Calculated properties

We ran r²SCAN+rVV10 shifted to the HSE06 gap on C2H6CsNO4S2 (P21/c, no. 14) and found that its 589 nm refractive index for polarization 3° off the c-axis is 1.59, its RI at 589 nm (along b) is 1.61 and its index of refraction at 589 nm approximately perpendicular to the bc-plane is 1.64.
We ran r²SCAN shifted to the HSE06 gap on PtK3F7 (P4/mbm, no. 127) and found that its ordinary-ray index of refraction at a wavelength of 589 nm is 1.54 and its refractive index nc at 589 nm is 1.56.